MoCr2Sr3O9 (P-3m1) / r2SCAN+U shifted to the HSE06 gap / calculated onset above band gap: 0.33 eV / onset of direct absorption at 10 per μm: 2.89 eV / direct absorption at 589 nm: 0.00 per μm / efficiency of an ideal solar cell 0.5 μm thick by direct absorption: 8.8 %
non-crystalline In0.48Sn0.45Ga0.07O1.725 / r2SCAN+rVV10 (remark: a learned potential made the glass) / Cahill-Pohl minimum thermal conductivity at 300 K: 0.92 W/(m K) / Cahill-Pohl minimum thermal conductivity at high temperature: 1.0 W/(m K) / longitudinal speed of sound: 5.04 km/s / transverse speed of sound: 2.59 km/s